First-principles data

crystal, symmetry, theory, result
monoclinic CsRbO₂Cl, Cm, GGA-PBEsol, unit cell volume 284.3 Å³; number of formula units Z 2
rhombohedral InGaS₃, R3c, PET-OMAD-S (machine-learned potential), volume of the unit cell (hexagonal axes) 597.3 Å³; number of atoms in the cell 30
orthorhombic lithium peroxide (LiO), Pnma, GGA-PBEsol, unit-cell volume 128.9 Å³; number of atoms in the cell 16
hexagonal Pd₅AgSn₃, P6₃/mcm, GGA-PBEsol, volume of the conventional unit cell 301.0 Å³; number of formula units Z 2; volume per atom 16.72 Å³
tetragonal NaMg₂AlS₄, I4̄2m, WC, conventional cell volume (16 atoms) 362.1 Å³; volume per atom 22.63 Å³
orthorhombic NaCo₃C, Amm2, GGA-PBE, cell volume V (Z = 4) 222.8 Å³
monoclinic InGaAl₄As₄P₂, Cm, MACE-MPA-0+D3(BJ) (machine-learned potential), unit cell volume (24 atoms) 545.3 Å³
orthorhombic CoNi₄Si₁₀, Immm, GFN1-xTB (tight binding), unit cell volume (Z = 2) 438.5 Å³; volume per atom 14.62 Å³
rhombohedral BeMnO₃, R3̄c, GGA-PBE, cell volume (hexagonal axes) 252.3 Å³; number of atoms in the cell 30
tetragonal YCo₂RhB, P4/mmm, r²SCAN, volume of the unit cell (5 atoms) 66.75 Å³; volume per atom 13.35 Å³
tetragonal NaLaHf₂O₆, P4/mmm, GGA-PBEsol, cell volume V (10 atoms) 136.1 Å³
hexagonal Mo₃CrN₄, P6̄m2, PET-OMat-S (machine-learned potential), unit-cell volume 76.92 Å³; number of atoms in the cell 8
tetragonal NiZrP₂, P4/nmm, GGA-PBEsol, conventional cell volume (Z = 2) 113.0 Å³
orthorhombic palladium diantimonide (PdSb₂), Pnnm, r2SCAN+rVV10, unit cell volume 142.1 Å³; number of atoms in the cell 6
cubic Ga₄PN₃, P4̄3m, GGA-PBEsol, volume of the unit cell 106.6 Å³; number of atoms in the cell 8; volume per atom 13.33 Å³
β-sodium tetrahydroborate, P4₂/nmc, optB88-vdW, volume of the unit cell 107.2 Å³; number of formula units Z 2